Simulation summary

r²SCAN+U run on TlCu₃O₂ (No. 139) finished: magnetic moment = 0.00 μ_B/atom